| crystal | space group | case | method | remark | result |
|---|---|---|---|---|---|
| monoclinic N3Ti3Zr | Cm | - | DFT-PBEsol | - | Allen–Dynes logarithmic average frequency 35.7 meV; London magnetic penetration depth of the defect-free crystal 61 nm; superconducting coherence length in the clean limit 741 nm; electron–phonon coupling constant times mean square phonon energy 789 meV² |
| monoclinic IrOsP7Si | P21 | - | DFT-r2SCAN | - | average volume per atom 16 Å3/atom |
| La6Zn2Al | Immm | - | DFT-r2SCAN | - | D(E_F) 1.29 per eV per atom |
| tetragonal HfRh6Sn | P4/mmm | - | r2SCAN+SOC | - | N(E) within ~0.4 eV of E_F 0.849 states/eV per atom |
| rhombohedral F3MoO3Rb3 | R3 | - | DFT-r2SCAN | - | m_e* (DOS) 3.8 m0; conduction-band effective DOS at 300 K 1.8e+20 cm⁻³; energy offset of the second conduction band from the first 0.23 eV; DOS effective mass m*_DOS (holes) 36 m0; N_v at 300 K 5.5e+21 cm⁻³; energy separation between the two highest valence bands 0.14 eV |
| CuAu2Zn6 | C2/m | - | DFT-r2SCAN | - | (ρλ)_max (worst transport axis) 11.9 ×10⁻¹⁶ Ω m² |
| monoclinic Ho2Li3Te6Y | C2/m | - | r2SCAN+rVV10 | - | energy separation between the two highest valence bands 0.00 eV |
| P63/mmc Pt2B(0001) on F-43m ZnSe(111)A | - | - | r2SCAN+rVV10 | this method failed a lab check: work of separation | ideal work of separation (W_sep) 2.03 J/m² |
| monoclinic potassium tetrachloromanganate(II) | P21/c | - | r2SCAN+U+rVV10 | - | main component V_zz of the EFG tensor at Mn 1.19 ×10²¹ V/m²; electric field gradient asymmetry η at the manganese nucleus 0.52; magnitude of e²qQ/h at the Mn site 9.46 MHz; highest ν_NQR(Mn) 2.71 MHz |
| orthorhombic Cs3O5Re | Cmcm | - | DFT-r2SCAN | - | average volume per atom 22 Å3/atom |
| PrRu4As12 | Im-3 | - | DFT-r2SCAN | - | color coordinate L* 74; CIE 1976 a* coordinate 0.00; CIELAB b* -1; CIELAB chroma C* 1 |
| Sr3SnRuO7 | I4mm | - | DFT-r2SCAN | - | bulk modulus 148 GPa |
| P42/mnm ZnF2(110) on F-43m GaP(110) | - | - | r2SCAN+rVV10 | - | ideal work of separation (W_sep) 1.00 J/m²; shortest distance across the interface 1.88 Å; interface dipole Δ 0.647 eV |
| monoclinic Co2Mg3Nd4 | P2/m | - | DFT-r2SCAN | - | bulk modulus 41 GPa |
| rhombohedral Ag4Nb | R-3m | - | DFT-r2SCAN | - | average volume per atom 17 Å3/atom |
| TaSi2/GaSb(110) stack | - | - | DFT-r2SCAN | - | specific interfacial energy 1.61 J/m² |
| alpha-quartz GeO2 | P3121 | Al on Ge's site next to Hf on Ge's site | DFT-HSE06 | the host may rearrange around Al_Ge–Hf_Ge(+1); shallow levels aren't counted | most positive stable charge state 1 e |
| orthorhombic Al2Au2InNiTi3 | Amm2 | - | DFT-PBEsol | - | average volume per atom 16 Å3/atom |
| tetragonal CGeSi | I-4m2 | (001)-plane biaxial strain: +1.5% | DFT-PBEsol | - | average volume per atom 14 Å3/atom |
| monoclinic CdMgO2 | Cm | T = 300 K | DFT-r2SCAN | - | frequency at which the normalised accumulated lattice thermal conductivity reaches 50% 55 cm⁻¹; frequency at which the normalised accumulated lattice thermal conductivity reaches 90% 214 cm⁻¹ |
| monoclinic CuGd2O6Ti | P21/m | - | r2SCAN+U, with HSE06's ε∞ | - | highest zone-centre vibrational frequency including the LO shift 739 cm⁻¹; maximum refractive index n over all polarization directions 2.26 |
| monoclinic CsO7P2Ru | C2 | - | DFT-r2SCAN | - | hull distance 53 meV per atom; cohesive energy 5.09 eV per atom; D_calc 3.55 g/cm^3 |
| triclinic C26H38N6S2 | P-1 | - | DFT-HSE06 | - | calculated smallest valence-to-conduction band separation at the same k-point 4.59 eV; calculated band gap including spin-orbit coupling 4.55 eV |
| rhombohedral I6LiNaSn2 | R3 | - | HISS+SOC | without LO-TO splitting | highest optical phonon frequency at Γ 183 cm⁻¹ |
| trigonal HfPSbTi | P-3m1 | - | DFT-r2SCAN | - | main component V_zz of the EFG tensor at Hf -4.28 ×10²¹ V/m²; electric field gradient asymmetry η at the hafnium nucleus 0.00; magnitude of e²qQ/h at the Hf site 349 MHz; highest ν_NQR(Hf) 74.7 MHz; main component V_zz of the EFG tensor at Ti -0.83 ×10²¹ V/m²; electric field gradient asymmetry η at the titanium nucleus 0.00 |
| tetragonal AgMgO4P | I-4 | - | DFT-r2SCAN | - | main component V_zz of the EFG tensor at Ag 5.80 ×10²¹ V/m²; electric field gradient asymmetry η at the silver nucleus 0.00; main component V_zz of the EFG tensor at Mg 0.59 ×10²¹ V/m²; electric field gradient asymmetry η at the magnesium nucleus 0.00; magnitude of e²qQ/h at the Mg site 2.83 MHz; highest ν_NQR(Mg) 0.848 MHz |
| orthorhombic AlKP2Rb2 | Ibam | - | r2SCAN+rVV10 | - | calculated band gap E_g 1.2 eV |
| triclinic C8H15N5O8 | P-1 | - | r2SCAN with spin–orbit coupling | - | spin splitting of the valence band 0.00 meV; linear spin-splitting coefficient for holes 0.00 eV Å; CB spin splitting 0.00 meV; spin-splitting strength α in the conduction band 0.00 eV Å |
| rhombohedral praseodymium aluminate | - | - | r2SCAN+D4 | - | bulk modulus 209 GPa |
| orthorhombic BiSc6Te4(130) | Cmcm | - | DFT-r2SCAN | - | E_vac − E_F 3.4 eV |
| orthorhombic CaGe2Zn2 | Fmmm | - | DFT-HSE06 | - | calculated band gap E_g 0.0 eV |
| orthorhombic B3CoV | Cmcm | - | PBEsol+DMFT at 600 K with a fixed double counting, paramagnetic | - | DMFT spectral gap in the paramagnetic state 0.0 eV; ratio of the DMFT effective mass to the band mass 1.30; DMFT Sommerfeld coefficient per mole of formula units 5.3 mJ/(mol K²); largest single-axis instantaneous local moment from dynamical mean-field theory 1.76 μB; DMFT long-time local moment along one axis in the paramagnetic state, maximum over sites 0.10 μB |